First-principles data

At the DFT-r2SCAN level, Nb2GaC MAX phase (space group P63/mmc) (-0.75% biaxial strain in the (0001) plane) shows a lowest zone-centre optic mode frequency (negative when imaginary) of 83.01 cm^-1. According to DFT-r2SCAN, the Hf-Pd compound Hf5Pd3 (space group P4/mmm, no. 123) has a lowest zone-centre optic mode frequency (negative when imaginary) of 42.55 cm^-1.